DFT results

Compound & Space group & Case & Functional & Hydrogen adsorption energy calculated with the HSE06 hybrid functional [eV] \\
\hline
Ti5CN4 & R-3m & (10-110) surface & the study of adsorption in HSE06 (starting from r²SCAN's structures) & 0.17 \\
W2Sm2C3 & C2/m & (100) surface & the study of adsorption in HSE06 (starting from r²SCAN's structures) & -1.35 \\
VO5As & P4/n & (001) surface, slab: large & the study of adsorption in HSE06 (starting from r²SCAN's structures) & -0.76 \\